Simulation summary

| formula | symmetry | system | theory | remark | result |
|---|---|---|---|---|---|
| KHgI3 | Pna21 | - | r²SCAN+rVV10 | without LO-TO splitting | ω_max(Γ) 150 cm-1 |
| HgCd3Se2Te2 | Cmm2 | - | DFT (r2SCAN) | - | orientationally averaged effective hole mass (harmonic average) 0.144 m_e; Hill-averaged shear modulus GH 14.39 GPa; VRH-averaged elastic modulus E 39.02 GPa; Poisson's ratio (Voigt–Reuss–Hill average) 0.355; polycrystalline longitudinal sound velocity 3.231 km s⁻¹ |
| SbO(PO4) | #15 | - | hybrid DFT (HSE06) | - | magnetic moment 0.00 μB per atom |
| InGa3Te4 | #186 | - | r²SCAN+rVV10 | - | elastic shear modulus 16.0 GPa; Young's modulus (Y) 39.5 GPa; lateral contraction ratio ν 0.24; density 5.47 g cm⁻³; bulk modulus (K) 22.2 GPa; universal anisotropy factor AU 1.8 |
| Ag4ScSn3Te8 | #166 | - | DFT (r2SCAN) | - | elastic shear modulus 23 GPa; Young's modulus (Y) 61 GPa |
| Fr2MnV2O6Br2 | #35 | - | r²SCAN+U | - | ⟨q_Bader⟩(Fr) 0.90 e; ⟨q_Bader⟩(Mn) 1.48 e; ⟨q_Bader⟩(V) 2.27 e; ⟨q_Bader⟩(O) -1.05 e; ⟨q_Bader⟩(Br) -0.76 e |
| VRuPt2 | #123 | - | DFT (r2SCAN) | - | logarithmic derivative of the magnetic moment with respect to volume 4.75; bulk modulus (K) 265 GPa |
| Zr2Ta2Rh | #139 | - | DFT-PBEsol | - | formation energy -0.32 eV per atom |
| SrAgScSe3 | #11 | - | r²SCAN shifted to the HSE06 gap | - | principal index of refraction at λ = 589 nm with vibration direction 36° from c 2.89; refractive index nb at 589 nm 2.97; refractive index at 589 nm in a direction 52° from the a axis 3.05 |
| Ag2BiO3 | #34 | - | DFT (r2SCAN) | - | electron DOS mass mde 3.7 m_e; Nc at 300 K 1.8e+20 cm^-3; ΔE to next CB 0.00 eV; hole eff. mass 1.3 m_e; density-of-states mass md* for holes 1.3 m_e; Nv at 300 K 3.9e+19 cm^-3 |
| CsAg2CeCl6 | #148 | - | r²SCAN+U | - | formation energy -1.78 eV per atom |
| TiMoCN | #123 | fixed TiZrCN cell | WC | - | electronic DOS in a window of about ±0.2 eV centered on the Fermi energy 0.627 states/eV per atom; average band velocity magnitude at EF 5.213 10⁵ m/s |